CaYB4 (P6/mmm) | optB88-vdW | unit cell volume (6 atoms): 73.00 Å³
GdScO2 (R-3m, rhombohedral) | SevenNet-l3i5 (machine-learned potential) | unit cell volume (hexagonal axes): 213.8 Å³ | number of atoms in the cell: 12 | volume per atom: 17.82 Å³
NdAlSi2 (P-3m1) | HSE06 | unit cell volume: 164.3 Å³ | number of atoms in the cell: 8
Pb2SeBr2 (R-3m, rhombohedral) | LDA | conventional cell volume (hexagonal axes): 458.5 Å³ | number of formula units Z: 3
Rh7Ga3 (C2/m, monoclinic) | PBE | volume of the conventional unit cell: 283.4 Å³ | number of atoms in the cell: 20
Cs2PuO2(OH)2 (P-1) | r2SCAN | unit-cell volume (9 atoms): 159.9 Å³
BaPt3 (R-3m) | PBEsol | cell volume (hexagonal axes, Z = 3): 288.4 Å³
Ni2Ta6C3S6 (P-3m1, trigonal) | r2SCAN+rVV10 | volume of the unit cell (17 atoms): 240.9 Å³
ZnBr3Cl (P21/m) | r2SCAN+rVV10 | unit cell volume (10 atoms): 279.7 Å³
Ru6GaSn (P-6m2) | SevenNet-l3i5 (machine-learned potential) | volume of the unit cell (Z = 1): 118.7 Å³ | volume per atom: 14.83 Å³
Cs2SnBr3ClI2 (Fmm2, orthorhombic) | PBEsol | unit cell volume: 1344 Å³ | number of formula units Z: 4
MoCu3 (P63/mmc) | AM05 | conventional cell volume: 99.54 Å³ | number of formula units Z: 2 | volume per atom: 12.44 Å³